Simulation summary

formula & symmetry & theory & magnetic moment [μB/formula unit] \\
\hline
CaRhH$_{3}$ & Pm$\bar{3}$m & DFT (r2SCAN) & 0.00 \\
LaCr3 & P4/nmm & DFT (r2SCAN) & 0.00 \\
ZnGa$_{2}$GeN$_{4}$ & I$\bar{4}$2m & r2SCAN+rVV10 & 0.00 \\
Cu$_{3}$CdZnIn & Pmma & DFT (r2SCAN) & 0.00 \\
Y$_{5}$Mg$_{4}$Ru & P4/mmm & DFT (r2SCAN) & 0.61 \\
Pd$_{2}$Cu$_{10}$AgAu$_{11}$ & P$\bar{4}$m2 & DFT (r2SCAN) & 0.00 \\
Fr$_{2}$NpCl$_{6}$ & Fm$\bar{3}$m & r2SCAN+U & 3.00 \\
Ag$_{2}$HgGeTeSe$_{3}$ & Cm & r2SCAN+rVV10 & 0.00 \\
Gd2Ge2O7 & Fd-3m & hybrid DFT (HSE06) & 0.00 \\
CuAlSe$_{2}$ (copper aluminum diselenide) & Pmc2$_{1}$ & hybrid DFT (HSE06) & 0.00 \\
Ag$_{2}$TeBr$_{6}$ & P$\bar{3}$1m & r2SCAN+rVV10 & 0.00 \\
FeCo$_{3}$Al$_{2}$ & P4/mmm & r2SCAN+rVV10 & 5.23 \\